Computed values

[PET-OMat-S (machine-learned potential)] In6P3AsSb2 [P3m1]: cell volume = 362.5 Å³, number of atoms in the cell = 12
[r2SCAN+rVV10] Li2SiTeSe2 [Cmc21]: cell volume = 594.7 Å³, number of atoms in the cell = 24
[r2SCAN] Ti2N2S [P63/mmc]: cell volume (10 atoms) = 120.4 Å³
[PBEsol] ScGa2Al2N5 [R3m]: cell volume (hexagonal axes) = 346.9 Å³, number of formula units Z = 3
[PBEsol] tetragonal double perovskite Sr2GaSbO6: cell volume = 243.6 Å³, number of atoms in the cell = 20
[optB88-vdW] HfZrSiGeO8 [I-4m2]: cell volume = 277.3 Å³, number of formula units Z = 2, volume per atom = 11.55 Å³
[r2SCAN] TaAlB4 [P6/mmm]: cell volume = 52.98 Å³, number of formula units Z = 1
[PET-OMat-S (machine-learned potential)] BeGeN2 [I-42d]: cell volume (16 atoms) = 150.7 Å³